DFT results

formula, symmetry, case, measured, method, remark, result
SrMg2Al2N4, P4/m, -, -, DFT-r2SCAN, -, calculated VBM–CBM gap 2.99 eV
Ba9MnSn9Ge8, R3m, -, -, DFT-r2SCAN, -, formation energy from the elements -0.61 eV atom⁻¹
ZrVP, Pnma, -, -, r2SCAN+rVV10, -, bulk modulus B 189 GPa
TaVSe3, C2/m, -, -, r2SCAN+rVV10, -, bulk resistivity times mean free path along the axis where the product is largest 261 ×10⁻¹⁶ Ω m²
Rb3GdSi2O7, P63/mmc, -, -, DFT-r2SCAN, -, effective mass of holes in the a–b plane 2.0 m0
BaCa4Cu2N4, P4/ncc, calculated at 300 K, -, DFT-r2SCAN, -, median mean free path of heat-carrying phonons 27 nm; median v_g (heat carriers) 2.4 km s⁻¹; median relaxation time τ of the heat carriers 13 ps
Ba2Fe2N3, Cmce, -, -, DFT-r2SCAN, -, Ba-5d N(E_F) per eV per Ba atom 0.18; Fe-3d N(E_F) per eV per Fe atom 0.46; N-2p N(E_F) per eV per N atom 0.26
I4/mmm In(101) on P-3m1 Ho2O2Se(0001), -, -, -, r2SCAN+rVV10, -, d_min (film–substrate) 2.60 Å; interface dipole 0.75 eV
Si6As27Te49S18 glass, -, -, -, r2SCAN+rVV10, a learned potential made the glass, mass density 4.76 g/cm³
ZnMnCr2F8, C2/m, -, -, r2SCAN+U, -, opposite-spin valence band edge below the VBM 1.90 eV; opposite-spin CBM relative to the overall CBM 0.02 eV
Li5MnI8, Cmmm, -, -, r2SCAN+U+rVV10, -, formation energy from the elements -1.12 eV atom⁻¹
Ni2WSe4, I-42m, calculated at 300 K, -, r2SCAN+rVV10, -, phonon frequency at 50% of cumulative κ_lat (grain size 100 nm) 45 cm^-1; phonon frequency at 90% of cumulative κ_lat (grain size 100 nm) 116 cm^-1
scheelite-type CaMoO4, I41/a, -, density = 4.34 g/cm³ (powellite), DFT-r2SCAN, -, ρ 4.28 g/cm³; energy above the lowest-energy combination of other phases -184 meV per atom; cohesion energy 5.92 eV atom⁻¹
HgO, P3221, -, "density = 11000 kg/m³ (trigonal, P3(1,2)21), formation enthalpy = -90.5 kJ/mol (yellow, hexagonal); HgO (Pnma): cohesive energy = 400 kJ/mol (heats of formation)", r2SCAN+rVV10, -, energy above the hull (EAH) 0.0 meV per atom; cohesion energy 2.24 eV atom⁻¹; ρ 11.21 g/cm³; E_form (SOC) -0.445 eV atom⁻¹
tetradymite-type Bi2TeSe2, -, calculated at 300 K, "thermal conductivity = 1.45 W/(m K) (total, n-type), thermal conductivity = 1.45 W/(m K) (n-type)", r2SCAN+rVV10, -, κ_lat (a axis) 2.2 W/mK; κ_ph ∥ b 2.2 W/mK; lattice thermal conductivity along the c axis 0.78 W/mK
ScNbRu2, P4/mmm, 99Ru Mössbauer parameters, -, DFT-r2SCAN, -, chemical isomer shift of Ru relative to ruthenium metal -0.03 mm/s; Ru quadrupole interaction eQV_zz 0.02 mm/s; electric field gradient V_zz at Ru 0.25 ×10²¹ V/m²; EFG asymmetry parameter η at the Ru site 0.00